Task: estimate the r2SCAN result for strontium calcium zinc nitride (SrCaZnN2) [I4mm].
Answer: m* of holes parallel to the (001) plane 0.74 m₀ and effective hole mass along the crystallographic c axis 17 m₀

Task: estimate the r2SCAN+rVV10 result for C8H8N2O2 [P-1].
Answer: effective mass of holes in a direction inclined at 4° to [1−11] 1.9 m₀, effective mass of holes in a direction inclined at 17° to [110] 13 m₀ and effective mass of holes in a direction inclined at 12° to [10−1] 15 m₀

Q: What does r2SCAN+rVV10 give for NbHSe2 [R3m]?
A: The m* of holes parallel to the (001) plane is 0.92 m₀ and the effective hole mass along the crystallographic c axis is 1.5 m₀.

Task: estimate the r2SCAN+rVV10 result for rubidium gold bromide (RbAuBr2) [R-3m].
Answer: m* of holes parallel to the (001) plane 7.3 m₀ and effective hole mass along the crystallographic c axis 1.2 m₀

Q: What does r2SCAN+rVV10 give for francium thallium iodide (FrTlI2) [R-3m]?
A: The m* of holes parallel to the (001) plane is 1.7 m₀ and the effective hole mass along the crystallographic c axis is 2.6 m₀.

Task: estimate the r2SCAN result for stannite Cu2ZnSiS4 [I-42m].
Answer: m* of holes parallel to the (001) plane 1.0 m₀ and effective hole mass along the crystallographic c axis 0.91 m₀

Q: What does r2SCAN+rVV10 give for C16H20Fe4MoN4O20 [I-42m]?
A: The m* of holes parallel to the (001) plane is 24 m₀ and the effective hole mass along the crystallographic c axis is 11 m₀.

Q: What does r2SCAN+rVV10 give for C15H10O2 [P-1]?
A: The effective mass of holes in a direction inclined at 7° to [111] is 0.92 m₀ and the effective mass of holes in a direction inclined at 13° to [11−1] is 2.5 m₀.

Q: What does r2SCAN+rVV10 give for BaAg2GeTe3S [P1]?
A: The effective hole mass at 9 degrees from the direction perpendicular to the a–c plane is 0.33 m₀, the effective hole mass along a direction tilted 16° from the c axis is 0.60 m₀ and the hole effective mass at 12 degrees from the crystallographic a direction is 1.3 m₀.

Q: What does r2SCAN give for zircon-type ZrSiO4?
A: The m* of holes parallel to the (001) plane is 1.9 m₀ and the effective hole mass along the crystallographic c axis is 6.0 m₀.

Task: estimate the r2SCAN result for calcium gallium fluoride (Ca2GaF7) [Pnma].
Answer: hole mass along the a-axis 6.3 m₀, hole effective mass along the b axis 46 m₀ and effective hole mass along the crystallographic c axis 48 m₀

Task: estimate the r2SCAN result for MnGa2Se2S2 [C2].
Answer: effective hole mass along a direction tilted 15° from the c axis 1.8 m₀, hole effective mass along the b axis 2.1 m₀ and hole effective mass at 15° from the normal to the bc plane 3.4 m₀